At the PBE level, CeRh4In3 in Cmmm shows a unit-cell volume (Z = 2) of 288.0 Å³. According to PBEsol, GaBAl3O8 in Cm has a unit-cell volume of 249.1 Å³ and a number of atoms in the cell of 26. At the MACE-MPA-0 (machine-learned potential) level, CdSe in P63/mmc, no. 194 shows a unit-cell volume (4 atoms) of 95.60 Å³ and a volume per atom of 23.90 Å³. At the PBEsol level, B2 BaS shows a unit-cell volume of 54.08 Å³ and a number of atoms in the cell of 2. According to PET-OMAD-S (machine-learned potential), CN2NbTi2 in P3m1, no. 156 has a unit-cell volume of 59.44 Å³ and a number of formula units Z of 1. At the r2SCAN level, Br6CdInTl in P312, no. 149 shows a unit-cell volume of 314.9 Å³ and a number of atoms in the cell of 9. According to rigid-ion Morse (force field), O4SiZn2 in Pbam, no. 55 has a unit-cell volume (Z = 2) of 128.4 Å³. At the PBEsol level, GePbSn2 in P-4m2, no. 115 shows a unit-cell volume (4 atoms) of 132.4 Å³ and a volume per atom of 33.10 Å³. According to LDA, ordered Sn0.75Ge0.25O in Cm, no. 8 has a unit-cell volume (16 atoms) of 252.4 Å³. At the rSCAN level, bcc Sr shows a unit-cell volume of 111.9 Å³ and a number of atoms in the cell of 2. At the PBE level, Sn2SiGe5 in P3m1 shows a unit-cell volume of 211.2 Å³ and a number of atoms in the cell of 8. At the r2SCAN level, F5K3Sr in P21/m, no. 11 shows a unit-cell volume of 1334 Å³ and a number of atoms in the cell of 72. According to HSE06, GeS2Sc6Te3 in C2, no. 5 has a unit-cell volume of 525.1 Å³, a number of atoms in the cell of 24 and a volume per atom of 21.88 Å³. At the r2SCAN level, As4CoO32Pr8V3 in I-42m, no. 121 shows a unit-cell volume of 1411 Å³, a number of formula units Z of 2 and a volume per atom of 14.70 Å³. At the r2SCAN+rVV10 level, Lu2Pt in Pnma, no. 62 shows a unit-cell volume of 272.8 Å³ and a number of atoms in the cell of 12. At the PBEsol level, Mo2S3 in P21/m, no. 11 shows a unit-cell volume (Z = 2) of 159.2 Å³. According to r2SCAN, Cs3NaW2O8 in P-3m1 has a unit-cell volume of 289.2 Å³ and a number of formula units Z of 1. According to SevenNet-l3i5 (machine-learned potential), P2Sc3Sn in P63/mmc, no. 194 has a unit-cell volume of 248.8 Å³ and a number of atoms in the cell of 12. According to MACE-MPA-0 (machine-learned potential), LaSn8Sr in Amm2, no. 38 has a unit-cell volume (Z = 2) of 572.6 Å³ and a volume per atom of 28.63 Å³. At the PET-OMat-S (machine-learned potential) level, C54 Si2Ti shows a unit-cell volume (24 atoms) of 339.5 Å³. According to EAM (force field), AgAu4Pt in Cmc21, no. 36 has a unit-cell volume (Z = 4) of 398.0 Å³. According to PET-OMAD-S (machine-learned potential), NbRh5 in Cmmm has a unit-cell volume of 168.0 Å³ and a number of atoms in the cell of 12. According to r2SCAN, InO4Ta in C2/m, no. 12 has a unit-cell volume of 342.0 Å³ and a number of formula units Z of 4. According to PET-MAD-S 1.6 (machine-learned potential), stannite Cu2CdSnSe4 in I-42m has a unit-cell volume of 393.5 Å³ and a number of atoms in the cell of 16. According to r2SCAN, HfTi2 in P-6m2, no. 187 has a unit-cell volume of 55.98 Å³ and a number of atoms in the cell of 3. According to r2SCAN+rVV10, Cs2Li2Se4Zr in C222, no. 21 has a unit-cell volume of 562.3 Å³, a number of formula units Z of 2 and a volume per atom of 31.24 Å³. At the PBEsol level, BFe in Pnma, no. 62 shows a unit-cell volume of 61.87 Å³ and a number of atoms in the cell of 8. According to r2SCAN+U, FeO6SiSr2 in Fm-3m, no. 225 has a unit-cell volume of 439.2 Å³ and a number of formula units Z of 4. At the r2SCAN level, half-Heusler BiNiY shows a unit-cell volume (12 atoms) of 268.3 Å³. According to r2SCAN+rVV10, F7OP in Pmn21, no. 31 has a unit-cell volume (Z = 2) of 238.3 Å³. According to r2SCAN, MgIn2Se4 in I-4 has a unit-cell volume of 404.0 Å³ and a number of atoms in the cell of 14. At the SevenNet-l3i5 (machine-learned potential) level, PdSbSr in I41md, no. 109 shows a unit-cell volume of 330.3 Å³, a number of atoms in the cell of 12 and a volume per atom of 27.53 Å³.